Simulation summary

Within linear response in r2SCAN, tetragonal Y4ThN5 in I4/m is found to have an e-ph coupling parameter λ from the r²SCAN meta-GGA of 0.27.
LaRuSi in P4/nmm was studied in linear response in r2SCAN, where its e-ph coupling parameter λ from the r²SCAN meta-GGA equals 0.51.